Compound & Space group & Case & Theory & Remark & Formation energy with Fermi level in mid gap [eV] \\
\hline
Sm2CoScO6 & P21/c & Sc vacancy, in the growth that favours it most & r2SCAN with HSE06 band edges & - & 0.90 \\
AlN & P42/mnm & interstitial Al, in the growth that favours it most & r2SCAN with HSE06 band edges & - & 3.73 \\
Ba$_{2}$TiS$_{4}$ & P2$_{1}$/m, no. 11 & titanium self-interstitial (Ti$_{i}$), in the growth environment that most promotes this defect & r2SCAN+rVV10 with HSE06 band edges & - & 1.83 \\
α-Al2O3 & R-3c & F on O's site, in the growth that favours it most & r2SCAN with HSE06 band edges & further charges may be stable & 0.15 \\
CdAl4As4Se & R3m & F on Se's site, in the growth that favours it most & r2SCAN with HSE06 band edges & further charges may be stable & 1.28 \\
moganite (SiO$_{2}$) & - & fluorine substituting for oxygen (F$_{O}$), Wyckoff position 8f (0.11, 0.16, 0.93), at the chemical potential limit most favorable to the defect & r2SCAN with HSE06 band edges & further charges may be stable & 1.04 \\
Ge$_{3}$F$_{8}$ & P2$_{1}$/c, no. 14 & germanium monovacancy (V$_{Ge}$), 4e position (0.37, 0.09, 0.33), grown under conditions most conducive to this defect & r2SCAN+rVV10 with HSE06 band edges & further charges may be stable & 0.45 \\
zinc-blende ZnS & - & iron substituting for zinc (Fe$_{Zn}$), in the growth environment that most promotes this defect & r2SCAN with HSE06 band edges & - & 0.26 \\
BaGa$_{2}$As$_{2}$ & P2$_{1}$/c, no. 14 & germanium substituting for arsenic (Ge$_{As}$), 4e position (0.24, 0.68, 0.05), grown under conditions most conducive to this defect & r2SCAN+rVV10 with HSE06 band edges & - & 0.31 \\
MoSeS & P-6m2, no. 187 & fluorine substituting for selenium (F$_{Se}$), in the growth environment that most promotes this defect & r2SCAN+rVV10 with HSE06 band edges & further charges may be stable & 0.90 \\
Ga$_{5}$As$_{3}$Se$_{3}$ & Pmm2, no. 25 & oxygen substituting for arsenic (O$_{As}$), 1c position, (x, y, z) = (0.5, 0, 0.25), growth chemical potentials minimizing the defect's E$_{form}$ & r2SCAN+rVV10 with HSE06 band edges & - & 2.19 \\
MgCd2ZnSe4 & I-4 & Se vacancy, in the growth that favours it most & r2SCAN+rVV10 with HSE06 band edges & further charges may be stable & 1.69 \\